Calculations on In2Ga3NAs4 [R3m] (+3% biaxial strain in the (0001) plane) with SOGGA yield a lowest ω_opt(Γ) (< 0 if imaginary) of 33.18 cm^-1.
With DFT (PBEsol), we obtain for CsCrTeO6 [P312] (at 5 GPa) a net magnetization of 0.1 μB per atom.
With r2SCAN meta-GGA, we obtain for MgZrN2 [#166] a number of electrons in occupied 4d states per Zr atom of 2.1, a centre of gravity of the occupied Zr 4d states with respect to the top of the valence band of -3.08 eV, a number of electrons in occupied 2p states per N atom of 4.5 and a centre of gravity of the occupied N 2p states with respect to the top of the valence band of -2.31 eV.
With HSE06 with spin-orbit coupling where it matters, over all directions, we obtain for InGeSe [#166] an electron band mass of 0.08 m₀.